Computed values

Ga2NSb (#26) (under uniaxial strain of +2.4% in the [100] direction) was studied in DFT (r2SCAN), where its maximum first-shell Sb–neighbour separation r_max equals 2.680 angstrom and its mean transverse normal strain equals -0.662 %.